First-principles data

rigid-ion Morse (force field) gives LiNbO3-type MgTiO3 in R3c a volume of the unit cell (hexagonal axes, 30 atoms) of 308.6 Å³ and a volume per atom of 10.29 Å³. TPSS gives HgPb3Se2Te2 in Cmmm a volume of the unit cell (Z = 2) of 495.9 Å³.